Mn5V4Si (space group P4/mmm) by r²SCAN → Re εr at 633 nm wavelength 5.3, ε″(633 nm) 21
Ag2Mg10Y (space group Fmmm) by r²SCAN → Re εr at 633 nm wavelength -13, ε″(633 nm) 22
RhRuY2Ge2 (space group Pmc21) by r²SCAN → Re εr at 633 nm wavelength 6.1, ε″(633 nm) 16
TaHf3Sc3N8 (space group R-3m) by r²SCAN → Re εr at 633 nm wavelength 1.5, ε″(633 nm) 0.79
Y5RuRh2 (space group Pbam) by r²SCAN → Re εr at 633 nm wavelength 4.0, ε″(633 nm) 22
GaPt9Nb2 (space group P4/mmm) by r²SCAN → Re εr at 633 nm wavelength 14, ε″(633 nm) 32
Mg23Y6As (space group Fm-3m) by r²SCAN → Re εr at 633 nm wavelength -11, ε″(633 nm) 23
HfPt7Si2 (space group I4/mmm) by r²SCAN → Re εr at 633 nm wavelength 12, ε″(633 nm) 27
AgSr2N (space group Cmcm) by r²SCAN → Re εr at 633 nm wavelength 1.7, ε″(633 nm) 14
ZrNb4Mo (space group C2/m) by r²SCAN → Re εr at 633 nm wavelength -5.8, ε″(633 nm) 22
ZnV2Ti2 (space group I4/mmm) by r²SCAN → Re εr at 633 nm wavelength 5.0, ε″(633 nm) 22
Ga3CuNb2 (space group P63/mmc) by r²SCAN → Re εr at 633 nm wavelength 10, ε″(633 nm) 24